Calculated properties

When Ga2AsP(001) [zincblende (100)] with a BeTe(100) overlayer, fit 4 is calculated with r2SCAN+rVV10 with HSE06 band edges (remark: not checked against measurements), the valence offset (film less substrate) is 0.27 eV and the conduction offset (film less substrate) is 0.89 eV.

When R-3m NaHoS2(10-14) on Pbam PbZrO3(100) is calculated with r2SCAN+rVV10 with HSE06 band edges (remark: 4f levels left out), the valence offset (film less substrate) is -0.57 eV and the conduction offset (film less substrate) is -0.99 eV.

When Fm-3m PbSe(100) on P-3m1 CaMg2N2(0001) is calculated with r2SCAN+rVV10 with HSE06 band edges, the valence offset (film less substrate) is 0.200 eV and the conduction offset (film less substrate) is -2.80 eV.

When GaAs(110) with a Sr3As4(010) overlayer is calculated with r2SCAN+rVV10 with HSE06 band edges, the valence offset (film less substrate) is 0.00968 eV and the conduction offset (film less substrate) is -0.166 eV.